Formula	Functional	m_spin(Ir) [Bohr magnetons]
cubic perovskite barium iridate	DFT (PBEsol)	0.00